compound, space group, theory, remark, result
dithallium telluride, "C2/c, monoclinic", PBE+D3, -, unit-cell volume (132 atoms) 4351 Å³
rock-salt HfN, Fm-3m, DFT-LDA, -, unit-cell volume (Z = 4) 88.89 Å³
Pd2CuSn, "P4/mmm, tetragonal", GGA-PBEsol, -, unit-cell volume 60.25 Å³; number of formula units Z 1
CaPb2SnPo2Te2, "Pmmm, orthorhombic", r2SCAN+rVV10, -, unit-cell volume 273.9 Å³; number of atoms in the cell 8; volume per atom 34.24 Å³
ScAgCuSi, "F-43m, cubic", DFT-LDA, -, unit-cell volume 237.3 Å³; number of formula units Z 4; volume per atom 14.83 Å³
CaTeF6, C2/m, r²SCAN, doubtful: two programs disagree under PBEsol, unit-cell volume 304.1 Å³; number of atoms in the cell 16
TiNiCuGa, "P4mm, tetragonal", GGA-PBE, -, unit-cell volume (4 atoms) 55.06 Å³
cobalt monogermanide, "P6/mmm, hexagonal", MACE-MPA-0 (machine-learned potential), -, unit-cell volume (Z = 3) 82.27 Å³
TaNbC, "P3m1, trigonal", PET-OMAD-S (machine-learned potential), -, unit-cell volume 41.14 Å³; number of formula units Z 1
MoAl5, "P6_322, hexagonal", GGA-PBEsol, -, unit-cell volume (12 atoms) 181.5 Å³
HfFe2Ge, Fm-3m, r²SCAN, -, unit-cell volume 208.1 Å³; number of atoms in the cell 16; volume per atom 13.01 Å³
Sr2Sn, "Pnma, orthorhombic", r²SCAN, -, unit-cell volume (12 atoms) 459.6 Å³
Sr3SiN3, "R-3, rhombohedral", r²SCAN, -, unit-cell volume (hexagonal axes) 762.3 Å³; number of formula units Z 6
ordered Sr0.5Ca0.5S, "R-3m, rhombohedral", r²SCAN, -, unit-cell volume (hexagonal axes) 304.6 Å³; number of atoms in the cell 12; volume per atom 25.39 Å³
Fr2Ag5AuS4, "C2/m, monoclinic", PET-MAD-S 1.6 (machine-learned potential), doubtful: it relaxed to a cell whose proportions differ from the given one's by over 8%, unit-cell volume 760.8 Å³; number of formula units Z 2
rutile zinc difluoride, -, r²SCAN, -, unit-cell volume 69.50 Å³; number of formula units Z 2; volume per atom 11.58 Å³